[PBEsol, harmonic] ThSbTe (space group P4/nmm): PBEsol highest phonon frequency ω_max = 155 cm^-1, most negative phonon frequency (PBEsol, 0 if no imaginary modes) = 0 cm^-1, softest optical mode frequency at q = 0 in GGA-PBEsol (negative if unstable) = 53 cm^-1, harmonic C_v(298 K) from PBEsol = 73.2 J/(mol K), PBEsol tellurium phonon band center = 106 cm^-1, one-dimensional root mean square displacement of tellurium atoms at 298 K (PBEsol) = 0.087 Å
[PBEsol, harmonic] Rb2SeBr2Cl4 (space group I4/mmm): PBEsol highest phonon frequency ω_max = 313 cm^-1, most negative phonon frequency (PBEsol, 0 if no imaginary modes) = 0 cm^-1, lowest optical phonon frequency at Γ (PBEsol, negative if imaginary) = 21 cm^-1, harmonic C_v(298 K) from PBEsol = 216.9 J/(mol K), PBEsol rubidium phonon band center = 50 cm^-1, one-dimensional root mean square displacement of rubidium atoms at 298 K (PBEsol) = 0.219 Å
[PBEsol, harmonic] ilmenite-type NiMnO3: PBEsol highest phonon frequency ω_max = 647 cm^-1, most negative phonon frequency (PBEsol, 0 if no imaginary modes) = 0 cm^-1, softest optical mode frequency at q = 0 in GGA-PBEsol (negative if unstable) = 197 cm^-1, harmonic C_v(298 K) from PBEsol = 90.5 J/(mol K)
[PBEsol, harmonic] Gd2UO6 (space group Immm): PBEsol highest phonon frequency ω_max = 645 cm^-1, most negative phonon frequency (PBEsol, 0 if no imaginary modes) = 0 cm^-1, softest optical mode frequency at q = 0 in GGA-PBEsol (negative if unstable) = 102 cm^-1, harmonic C_v(298 K) from PBEsol = 180.9 J/(mol K)